Calculated properties

| compound | space group | functional | result |
|---|---|---|---|
| Mg2CdTe3 | I4/mmm, #139 | PBEsol | density of states N(E) averaged over approximately EF ± 0.2 eV 0.221 states/eV per atom |
| molybdenum monoboride (MoB) | I4_1/amd, #141 | r²SCAN+rVV10 | density of states N(E) averaged over approximately EF ± 0.2 eV 0.311 states/eV per atom |
| Y5O | R-3m, #166 | PBEsol | density of states N(E) averaged over approximately EF ± 0.2 eV 0.891 states/eV per atom; modulus of rigidity (Hill average) 30.38 GPa; polycrystalline Young's modulus (Hill) 77.12 GPa; elastic stiffness constant C11 115.5 GPa; elastic stiffness constant C12 32.04 GPa; elastic stiffness constant C13 22.74 GPa |
| Zn2PtSn | Cmc2_1, #36 | LDA | density of states N(E) averaged over approximately EF ± 0.2 eV 0.331 states/eV per atom |